monoclinic Ta₂Ag (C2/m) was studied in r²SCAN, where its net moment per formula unit equals 0.00 μB. LaTm3Se3S3 (I213) was studied in r²SCAN (remark: 4f moments left out), where its net moment per formula unit equals 0.00 μB.